Formula & Symmetry & Functional & Result \\
\hline
europium dicarbide & #139 & r2SCAN & cell volume (6 atoms) 100.4 Å³; volume per atom 16.73 Å³ \\
Rb2AcLaSe4 & #10 & HSE06 & volume of the conventional unit cell 283.8 Å³; number of formula units Z 1 \\
CH3ON5 & #9 & r2SCAN+rVV10 & volume of the unit cell (Z = 4) 371.6 Å³ \\
ordered CsIn0.5Al0.5Cl3 & #225 & PBE & conventional cell volume 1280 Å³; number of atoms in the cell 40 \\
BaPb2Nb2O8 & R3m & r2SCAN & cell volume V (hexagonal axes, 39 atoms) 664.5 Å³ \\
MoP & P-6m2 & BLYP & conventional cell volume 30.86 Å³; number of atoms in the cell 2 \\
Tl8TeS3Se4 & #156 & r2SCAN+D3(BJ) & unit cell volume 492.9 Å³; number of formula units Z 1; volume per atom 30.81 Å³ \\
Ra9Hg2Se9 & #139 & r2SCAN+rVV10 & conventional cell volume (40 atoms) 1516 Å³ \\
Ti4FeNi & #65 & r2SCAN+rVV10 & volume of the conventional unit cell (Z = 2) 169.5 Å³ \\
Co8Sn & #139 & r2SCAN & conventional cell volume 213.3 Å³; number of atoms in the cell 18 \\
CuNiGa2S4 & #7 & r2SCAN+rVV10 & volume of the unit cell 296.0 Å³; number of formula units Z 2 \\
AcZr5Ga3 & #57 & r2SCAN & cell volume V 1621 Å³; number of atoms in the cell 72; volume per atom 22.51 Å³ \\